First-principles data

| Crystal | Space group | Method | Result |
|---|---|---|---|
| Ca4Nb2O9 | P1, No. 1 | r²SCAN | n(Nb 4d) per atom summed over filled states 2.6; Nb 4d-band center vs. VBM (occupied states) -3.44 eV; n(O 2p) per atom summed over filled states 5.1; O 2p-band center vs. VBM (occupied states) -1.89 eV |
| NiRhIn2 | P4/mmm, No. 123 | r²SCAN | n(Ni 3d) per atom summed over filled states 9.0; centroid of the occupied Ni 3d PDOS (EF = 0) -1.76 eV; n(Rh 4d) per atom summed over filled states 8.5; centroid of the occupied Rh 4d PDOS (EF = 0) -2.46 eV; n(In 5s) per atom summed over filled states 1.0; centroid of the occupied In 5s PDOS (EF = 0) -6.85 eV |
| Sr2Ti2SbAsOF2 | I4mm, No. 107 | r²SCAN | n(Ti 3d) per atom summed over filled states 2.7; Ti 3d-band center vs. VBM (occupied states) -2.43 eV; n(Sb 5s) per atom summed over filled states 1.7; Sb 5s-band center vs. VBM (occupied states) -9.32 eV; n(Sb 5p) per atom summed over filled states 4.2; Sb 5p-band center vs. VBM (occupied states) -2.30 eV |
| GdScH2Br4 | P-6m2 | r²SCAN+rVV10 | n(Gd 5d) per atom summed over filled states 2.0; n(Gd 4f) per atom summed over filled states 7.1; Gd 4f-band center vs. VBM (occupied states) -3.87 eV; n(Sc 3d) per atom summed over filled states 1.7; n(H 1s) per atom summed over filled states 1.2; H 1s-band center vs. VBM (occupied states) -2.73 eV |
| NpCo2Si2 | I4/mmm | r²SCAN | n(Si 3p) per atom summed over filled states 2.8; centroid of the occupied Si 3p PDOS (EF = 0) -3.50 eV |
| Cr2C | Pnma, No. 62 | r²SCAN | n(Cr 3d) per atom summed over filled states 5.0; centroid of the occupied Cr 3d PDOS (EF = 0) -2.55 eV; n(C 2p) per atom summed over filled states 3.3; centroid of the occupied C 2p PDOS (EF = 0) -5.03 eV |
| C17H23NO4 | P1 | r²SCAN+rVV10 | n(C 2p) per atom summed over filled states 2.8; C 2p-band center vs. VBM (occupied states) -4.79 eV; n(H 1s) per atom summed over filled states 0.7; H 1s-band center vs. VBM (occupied states) -5.34 eV; n(O 2p) per atom summed over filled states 4.6; O 2p-band center vs. VBM (occupied states) -3.91 eV |
| Cr2Pu3N6 | I4/mmm, No. 139 | r²SCAN | n(N 2p) per atom summed over filled states 3.9; centroid of the occupied N 2p PDOS (EF = 0) -3.89 eV |
| TiFeSi | Amm2, No. 38 | r²SCAN | n(Ti 3d) per atom summed over filled states 3.0; centroid of the occupied Ti 3d PDOS (EF = 0) -2.11 eV; n(Fe 3d) per atom summed over filled states 6.9; centroid of the occupied Fe 3d PDOS (EF = 0) -2.31 eV; n(Si 3p) per atom summed over filled states 3.2; centroid of the occupied Si 3p PDOS (EF = 0) -3.64 eV |
| Sr2AuZnSn2 | P-6m2, No. 187 | r²SCAN | n(Au 5d) per atom summed over filled states 9.7; centroid of the occupied Au 5d PDOS (EF = 0) -4.50 eV; n(Zn 3d) per atom summed over filled states 10; centroid of the occupied Zn 3d PDOS (EF = 0) -7.30 eV; n(Sn 5s) per atom summed over filled states 1.7; centroid of the occupied Sn 5s PDOS (EF = 0) -7.09 eV |
| ordered Zr0.2Ti0.8Pd | P4/mmm, No. 123 | r²SCAN | n(Zr 4d) per atom summed over filled states 3.1; centroid of the occupied Zr 4d PDOS (EF = 0) -1.98 eV; n(Ti 3d) per atom summed over filled states 2.8; centroid of the occupied Ti 3d PDOS (EF = 0) -1.84 eV; n(Pd 4d) per atom summed over filled states 9.2; centroid of the occupied Pd 4d PDOS (EF = 0) -3.82 eV |
| Sc2Ti2GeSi | P4mm, No. 99 | r²SCAN | n(Sc 3d) per atom summed over filled states 1.8; centroid of the occupied Sc 3d PDOS (EF = 0) -1.67 eV; n(Ti 3d) per atom summed over filled states 2.9; centroid of the occupied Ti 3d PDOS (EF = 0) -1.55 eV; n(Ge 4s) per atom summed over filled states 1.4; centroid of the occupied Ge 4s PDOS (EF = 0) -8.82 eV |